DFT results

r²SCAN+U+rVV10 run on KNiFe₂Cl₈ (space group C2/m) finished: unit cell volume (24 atoms) = 602.9 Å³
r2SCAN meta-GGA run on CsOCN (space group Ima2) finished: conventional cell volume = 341.6 Å³, number of atoms in the cell = 16, volume per atom = 21.35 Å³
r²SCAN+U run on Cu₂MgO₄ (space group P2/m) finished: cell volume = 86.73 Å³, number of formula units Z = 1
SevenNet-l3i5 (machine-learned potential) run on PdFe (space group Pm-3m) (remark: not the ground state) finished: cell volume (2 atoms) = 29.08 Å³
r2SCAN meta-GGA run on TiAu₄ (space group Immm) finished: unit cell volume (Z = 2) = 172.5 Å³
SCAN run on Al4AsSb3 (space group Amm2) finished: unit-cell volume = 442.6 Å³, number of formula units Z = 2
DFT (PBE) run on Be₅Al₃B₄ (space group I4̄2m) finished: unit-cell volume (24 atoms) = 232.6 Å³
r2SCAN meta-GGA run on BaAg₅Sn₂ (space group Immm) finished: conventional cell volume = 382.9 Å³, number of atoms in the cell = 16, volume per atom = 23.93 Å³
r2SCAN meta-GGA run on Ta4SbAs3 (space group Pmm2) finished: unit cell volume = 146.3 Å³, number of formula units Z = 1, volume per atom = 18.29 Å³
r2SCAN meta-GGA run on PbCu4Au3O12 (space group P2) finished: volume of the unit cell (Z = 1) = 239.8 Å³
r2SCAN meta-GGA run on BaC2 (space group C2/c) finished: unit-cell volume = 280.1 Å³, number of atoms in the cell = 12
SCAN run on Sc2O3 (space group R-3c) finished: unit cell volume (hexagonal axes, 30 atoms) = 348.3 Å³, volume per atom = 11.61 Å³
PET-OMAD-S (machine-learned potential) run on HgZn₄STe₄ (space group Cm) finished: conventional cell volume (20 atoms) = 548.0 Å³
DFT (PBEsol) run on Sn₄Pb₂SiC (space group I4̄) finished: volume of the conventional unit cell = 449.5 Å³, number of formula units Z = 2
DFT (PBEsol) run on SiO2 (space group P6222) finished: cell volume = 126.2 Å³, number of atoms in the cell = 9
SevenNet-l3i5 (machine-learned potential) run on WMoN₂ (space group Pmc2₁) finished: unit-cell volume = 82.86 Å³, number of formula units Z = 2, volume per atom = 10.36 Å³
DFT (PBEsol) run on W2IrCo (space group Pmmm) finished: unit cell volume (4 atoms) = 55.27 Å³
DFT-LDA run on Pd4Se (space group P-421c) finished: unit cell volume = 149.8 Å³, number of formula units Z = 2
DFT (PBE) run on Ca₃Al₂Ge₂ (space group Immm) finished: volume of the unit cell (Z = 2) = 351.0 Å³
r2SCAN meta-GGA run on MoAlF6 (space group Fm-3m) finished: unit cell volume = 455.9 Å³, number of atoms in the cell = 32
HSE06 hybrid DFT run on Nb₂CrMn (space group Fm3̄m) finished: unit cell volume = 228.3 Å³, number of atoms in the cell = 16, volume per atom = 14.27 Å³
PET-OMat-S (machine-learned potential) run on Ti₂CN (space group P3m1) finished: cell volume V = 118.9 Å³, number of atoms in the cell = 12
r2SCAN meta-GGA run on ordered W₀.₅Mo₀.₅Pt (space group P4/mmm) finished: unit-cell volume = 61.14 Å³, number of atoms in the cell = 4
PET-OMAD-S (machine-learned potential) run on Pd4TeSe7 (space group P3m1) finished: volume of the unit cell = 236.1 Å³, number of formula units Z = 1